First-principles data

Formula; Symmetry; Method; Result; measured
2H-barium manganite; P63/mmc; HSE06; "electronic permittivity 4.54; refractive index 2.13; birefringence 0.494; reflectance below the gap 0.131; electronic polarisability 8.85 Å³ per formula unit"; -
β-gallium oxide; C2/m; r2SCAN; "electronic permittivity 3.77; ionic permittivity 7.17; refractive index 1.94; birefringence 0.032; reflectance below the gap 0.103; electronic polarisability 6.02 Å³ per formula unit"; electronic permittivity = 3.57 (β), refractive index = 1.92 (at 589 nm)
triclinic PdGaF6 (palladium gallium fluoride); P-1; r²SCAN and HSE06; "electronic permittivity 2.84; ionic permittivity 3.39; refractive index 1.69; birefringence 0.065; reflectance below the gap 0.065; electronic polarisability 8.75 Å³ per formula unit"; -
tetragonal Hg3BeS4 (mercury beryllium sulfide); I-42m; r2SCAN; "electronic permittivity 7.93; ionic permittivity 11.5; refractive index 2.82; birefringence 0.053; reflectance below the gap 0.227; electronic polarisability 29.9 Å³ per formula unit"; -
monoclinic Na2Sb4O7; C2/c; r2SCAN; "electronic permittivity 3.72; ionic permittivity 11.1; refractive index 1.93; birefringence 0.172; reflectance below the gap 0.101; electronic polarisability 27.1 Å³ per formula unit"; -
hexagonal WTiMgBa3O9; P63mc; HSE06; "electronic permittivity 3.96; refractive index 1.99; birefringence 0.007; reflectance below the gap 0.110; electronic polarisability 24.5 Å³ per formula unit"; -
BaMgAsF; P4/nmm; HSE06; "electronic permittivity 5.48; refractive index 2.34; birefringence 0.363; reflectance below the gap 0.161; electronic polarisability 13.3 Å³ per formula unit"; -
tetragonal AuAl5Te8 (gold aluminum telluride); P-42m; r²SCAN and r²SCAN+rVV10; "electronic permittivity 8.04; ionic permittivity 2.44; refractive index 2.84; birefringence 0.061; reflectance below the gap 0.229; electronic polarisability 72.0 Å³ per formula unit"; -
monoclinic Nb3O5 (niobium oxide); Cc; HSE06; "electronic permittivity 12.4; refractive index 3.52; birefringence 0.922; reflectance below the gap 0.311; electronic polarisability 17.9 Å³ per formula unit"; -
BaMgNiF6; P-31c; HSE06; "electronic permittivity 2.08; refractive index 1.44; birefringence 0.003; reflectance below the gap 0.033; electronic polarisability 8.54 Å³ per formula unit"; -
chalcopyrite zinc germanium phosphide; -; HSE06; electronic permittivity 9.63; electronic permittivity = 10.07 (chalcopyrite)
Ba3HoRu2O9; P63/mmc; HSE06; "electronic permittivity 5.60; refractive index 2.37; birefringence 0.513; reflectance below the gap 0.165; electronic polarisability 31.5 Å³ per formula unit"; -